Simulation summary

PBEsol predicts that V5WRu4 [P4/mmm] has a min. optical phonon freq. at Γ (imag. as negative) of 66.00 cm⁻¹.
HSE06 gives Al2GaIn3N6 [P3m1, no. 156] ((0001) plane strained biaxially by +2.4%) a min. optical phonon freq. at Γ (imag. as negative) of 60.02 cm⁻¹.
PBEsol gives AuKO2 [Cmcm, no. 63] a min. optical phonon freq. at Γ (imag. as negative) of 84.00 cm⁻¹, a lattice thermal conductivity (κ_xx + κ_yy + κ_zz)/3 at 300 K of 4.490 W/m·K and an average lattice thermal conductivity of the isotopically pure crystal at 300 K of 4.501 W/m·K.
HSE06 gives IrPS [P213, no. 198] (+3.6% [001] uniaxial strain, lateral dimensions fixed) a min. optical phonon freq. at Γ (imag. as negative) of 135.6 cm⁻¹.
vdW-DF-cx predicts that L12 Co3Ta [Pm-3m, no. 221] has a min. optical phonon freq. at Γ (imag. as negative) of 172.3 cm⁻¹.
PBEsol predicts that ordered CdS0.8Te0.2 [I-4m2, no. 119] has a min. optical phonon freq. at Γ (imag. as negative) of 29.72 cm⁻¹.
HSE06 predicts that Sc2HgIn [Fm-3m] has a min. optical phonon freq. at Γ (imag. as negative) of 91.32 cm⁻¹.
r2SCAN gives HgRhZr2 [P4/mmm, no. 123] (remark: doubtful: it relaxed to a cell whose proportions differ from the given one's by over 8%) a min. optical phonon freq. at Γ (imag. as negative) of 67.18 cm⁻¹.